formula, space group, case, theory, remark, result, experiment
BaCa3Zn2(100) surface, P4mm, "top layer half a plane of Ca2Zn, then BaCaZn", r2SCAN meta-GGA, -, WF 2.91 eV, -
Co6ZnAl, P4/mmm, "double counting: fixed, bands: r2scan, kelvin: 600", r2SCAN+DMFT at 600 K with a fixed double counting, -, "spectral weight on magnetic ions normalised to the total at the poorer edge of the DMFT energy gap, assigned 0 if there is no gap or a broad band sets it 0.00 %; mean persistent Co moment (DMFT) 0.77 Bohr magnetons", -
Mg3N4W, Pmn21, missing tungsten atom, r2SCAN with HSE06 band edges, further charges may be stable, emission bandwidth at 300 K for hole capture by a center of charge 0 0.50 eV, -
spinel iron(II) orthogermanate, -, after r2SCAN+U structural relaxation, HSE06 hybrid DFT, -, calculated min. direct gap 2.15 eV, "optical gap = 2.3 eV (spinel, single crystal, approximate, optical absorption edge)"
BiIn2SnTe4, P2/m, -, r2SCAN+rVV10, -, occupation n_5p per In atom 1.5; occupation n_5s per Sn atom 1.9; centroid of the occupied Sn 5s PDOS (EF = 0) -6.33 eV; occupation n_5p per Sn atom 2.0; occupation n_5s per Te atom 1.8; centroid of the occupied Te 5s PDOS (EF = 0) -11.47 eV, -
CoFO4S, P-1, -, r2SCAN+U, -, me* (DOS) 5.4 m_0; Nc at 300 K 3.1e+20 per cm³; splitting between the lowest CB and the next like-spin CB 0.07 eV; mh 4.4 m_0; hole density-of-states effective mass 3.8 m_0; 300 K effective density of valence-band states NV 1.9e+20 per cm³, -
Cl2O3RbSeY(010) surface, P-1, "top layer O, then Cl", r2SCAN meta-GGA, -, surface energy σ 0.29 J m-2, -
PbSn3Te4, Cmmm, hole carriers, r2SCAN with spin–orbit coupling, "The undoped crystal's own electrons and holes change the coefficient by 10 μV/K or more up to 10¹⁸ per cm³ at 300 K, up to 10¹⁹ at 600 K and up to 10²⁰ at 900 K, and the second set's often at heavier doping and lower temperature too. Those values hang on the gap, and on giving electrons and holes the same relaxation time. r2SCAN usually makes a gap too narrow. HSE06 gives these bands a gap of 0.05 eV", "Seebeck coefficient (1e+19 cm⁻³ doping, 300 K) 103 uV/K; Seebeck coefficient (1e+20 cm⁻³ doping, 300 K) 92 uV/K; Seebeck coefficient (1e+21 cm⁻³ doping, 300 K) 36 uV/K", -
AsBa4, Cm, -, r2SCAN+rVV10, -, free-carrier plasma frequency 1.03 eV; Fermi-surface rms average of vF 2.34 ×10⁵ m/s; figure of merit ρ0λ 117 ×10⁻¹⁶ Ω m²; smallest principal plasma frequency 0.94 eV; maximum Drude plasma frequency 1.13 eV; resistivity–mean free path product along the best axis 98.3 ×10⁻¹⁶ Ω m², -
Fe3GaSn2, P6/mmm, -, r2SCAN meta-GGA, -, R(450 nm) 50 %; R(550 nm) 52 %; R(633 nm) 51 %; R(650 nm) 51 %, -
Au3Ca2Ga2Pd, P3m1, -, DFT (PBEsol), without LO-TO splitting, maximum zone-center phonon frequency (no LO-TO splitting) 217 cm^-1, -
SrCl2(111) (Fm-3m) grown on InGaZnO4(11-20) (R3m), -, -, r2SCAN+rVV10, -, work of separation 0.483 J m-2; shortest distance across the interface 2.38 Å; interfacial dipole 0.525 eV, -
K2AtBr5, P-1, -, r2SCAN shifted to the HSE06 gap with spin–orbit coupling, -, index of refraction at 589 nm along a principal axis tilted 49° from a 1.66; index of refraction at 589 nm for light polarized 35° from the c-axis 2.21; index of refraction at 589 nm along a principal axis tilted 42° from a 4.99, -
Cu2KNbSe4, Ama2, -, r2SCAN meta-GGA, -, shear modulus μ 10 GPa; modulus of elasticity in tension 27 GPa, -
HfIr3Ti2, P4/mmm, -, r2SCAN meta-GGA, -, electric field gradient asymmetry η at the hafnium nucleus 0.00; titanium electric field gradient (Vzz) 0.96 ×10²¹ V/m²; electric field gradient asymmetry η at the titanium nucleus 0.00, -
Hg2MgSe5Zn2, R3m, -, r2SCAN meta-GGA, -, harmonic mean of the directional hole effective masses 0.179 m_0; Voigt–Reuss–Hill shear modulus 18.33 GPa; Hill-averaged Young's modulus 49.43 GPa; single-crystal elastic constant C11 77.73 GPa; single-crystal elastic constant C12 41.77 GPa, -
FeTa2V, P4/mmm, -, WC, -, N(E) within ~0.4 eV of EF 0.810 states/eV per atom; spin polarisation near the Fermi level 8.95 %; maximum local spin moment 0.530 Bohr magnetons; magnetocrystalline anisotropy energy (positive for an easy axis) -0.076 meV per atom; magnetocrystalline anisotropy energy density (positive for an easy axis) -0.836 MJ/m³; mL (most magnetic element) 0.026 Bohr magnetons, -
CsLiZn2Br6, C2/c, -, r2SCAN+rVV10, -, shortest Zn–Br distance 2.33 Å; shortest Li–Br distance 2.48 Å; shortest Cs–Br distance 3.67 Å, -
double-layer PtO2, -, -, r2SCAN+rVV10, this method failed a lab check: normal stiffness, interlayer normal stiffness 136 GPa/nm, -
ZnSe2O5, C2/c, -, r2SCAN meta-GGA, -, elastic constant C44 27.2 GPa; elastic constant C55 16.8 GPa; elastic constant C66 29.5 GPa; elastic constant C15 -2.7 GPa; elastic constant C25 -4.3 GPa; elastic constant C35 -0.1 GPa, -
Mn4Se8Zn, F-43m, -, r2SCAN meta-GGA, -, elastic constant C11 70.8 GPa; elastic constant C12 40.7 GPa; elastic constant C44 31.4 GPa, -
La3MgSr3Te8, R-3m, -, r2SCAN+rVV10, -, shortest Mg–Te distance 3.08 Å; shortest La–Te distance 3.22 Å; shortest Sr–Te distance 3.27 Å, -
CaIn(101) surface, I4/mmm, -, r2SCAN+rVV10, -, WF 3.25 eV, -
CaSe4ThTl2, P2/m, -, r2SCAN+rVV10, -, VB1–VB2 splitting 0.74 eV, -
Ag3Cr8Se16Zn, R3m, -, r2SCAN meta-GGA, -, log-log slope of magnetic moment versus volume 0.58; hydrostatic bulk modulus 73.3 GPa, -
Pt2SnY, P63/mmc, -, r2SCAN meta-GGA, -, Y 4d projected DOS at the Fermi level (states/eV per Y atom) 0.49; Pt 5d projected DOS at the Fermi level (states/eV per Pt atom) 0.19; Sn 5s projected DOS at the Fermi level (states/eV per Sn atom) 0.033; Sn 5p projected DOS at the Fermi level (states/eV per Sn atom) 0.53, -
CsGeVI6, C2, -, HSE06 hybrid DFT, -, maximum absolute local magnetic moment on V (atomic-sphere integration) 2.44 Bohr magnetons, -
NaBaBO3, C2/m, holes, r2SCAN with spin–orbit coupling, "The holes are so heavy that they may hop rather than move in bands, which the calculation assumes", "Seebeck coefficient (1e+18 cm⁻³ doping, 300 K) 719 uV/K; Seebeck coefficient (1e+19 cm⁻³ doping, 300 K) 520 uV/K; Seebeck coefficient (1e+20 cm⁻³ doping, 300 K) 324 uV/K; Seebeck coefficient (1e+21 cm⁻³ doping, 300 K) 145 uV/K", -
Cd3Hg2S5, R3m, uniaxially strained by -2% along [0001], Stillinger-Weber (force field), without LO-TO splitting, maximum zone-center phonon frequency (no LO-TO splitting) 381 cm^-1, -
B-V2O5, C2/c, "(001) surface, ending in O over O", r2SCAN meta-GGA, -, isotropic part of the surface stress tensor (positive for tension) 2.1 N/m, -
Nb5S20V3, Cm, -, HSE06 hybrid DFT, -, calculated E_gap 0.44 eV, -
Sr2MgP2, Cmc21, electrons, HSE06 with spin–orbit coupling, -, peak τ-scaled power factor σS²/τ at 300 K 5.6 ×10¹⁰ W/(m K² s); peak τ-scaled power factor σS²/τ at 600 K 17 ×10¹⁰ W/(m K² s); peak τ-scaled power factor σS²/τ at 900 K 33 ×10¹⁰ W/(m K² s), -